First-principles data

| Compound | Space group | Theory | Remark | Optical-phonon contribution to the Pockels tensor element r12 [pm/V] | Optical-phonon contribution to the Pockels tensor element r61 [pm/V] | Optical-phonon contribution to the Pockels tensor element r32 [pm/V] | Optical-phonon contribution to the Pockels tensor element r43 [pm/V] | Optical-phonon contribution to the Pockels tensor element r63 [pm/V] | Optical-phonon contribution to the Pockels tensor element r22 [pm/V] |
|---|---|---|---|---|---|---|---|---|---|
| Zn₂P₂S₇ | C2 | r2SCAN meta-GGA | signs depend on the cell's orientation | 1.15 | 0.85 | -0.78 | -0.24 | -0.38 | 0.90 |